Simulation summary

| crystal | space group | system | method | result |
|---|---|---|---|---|
| tetragonal tungsten bronze Ba$_3$Nb$_5$O$_{15}$ | - | neutral vacancy on the Ba sublattice, under Ba-rich growth conditions, 2a site at x = 0, y = 0, z = 0 | DFT (r2SCAN) | E$_f$ 4.28 eV |
| monoclinic ordered Mg$_{0.5}$Zn$_{0.5}$S$_{0.75}$Se$_{0.25}$ | Pm, monoclinic | +1.6% [010] uniaxial strain, lateral dimensions fixed | r2SCAN-L | calculated direct band gap 2.602 eV |
| tetragonal Al$_8$Rh | I4/mmm, tetragonal | - | SevenNet-l3i5 (machine-learned potential) | ΔE$_f$ -0.22 eV atom⁻¹ |
| monolayer MoSSe (Se side down) on Bi(0001) | - | - | r2SCAN+rVV10 | unrelaxed separation energy per unit area 0.281 J/m^2; sheet-to-surface distance 3.42 angstrom; work function Φ of the contact 3.92 eV; E$_{vac}$(with sheet) − E$_{vac}$(without sheet) 0.790 eV |
| C5H5BF3NO | P-1 | - | hybrid DFT (HSE06) | calculated bandgap energy 3.43 eV |
| Y5Rh6Zn | Immm | - | DFT (r2SCAN) | resistivity–mean free path product along the worst axis 28.9 ×10⁻¹⁶ Ω m² |
| monoclinic InNbO$_6$Sr$_2$ | P2$_1$/c, monoclinic | - | DFT (r2SCAN) | energy offset between the first and second valence bands 0.00 eV |
| vaesite (NiS$_2$) | - | (210) surface plane | DFT (r2SCAN) | surface energy σ 0.79 J/m^2 |
| trigonal MgO$_9$Rh$_2$Sr$_3$ | P-3m1, trigonal | - | DFT (r2SCAN) | largest on-site spin moment (sphere-integrated) 0.88 Bohr magnetons |
| monoclinic C$_{14}$H$_{11}$Cl$_2$NO | Cc, monoclinic | - | r2SCAN+rVV10 | volume 10.4 A^3/atom |
| cubic F$_6$GeMn | Fm-3m, cubic | - | r2SCAN+U | volume 14.8 A^3/atom |
| monoclinic KCmGeS$_4$ | P2$_1$, monoclinic | - | r2SCAN+rVV10 | magnitude of the Ge quadrupole coupling constant 13.9 MHz; maximum germanium nuclear quadrupole resonance (NQR) frequency 2.24 MHz |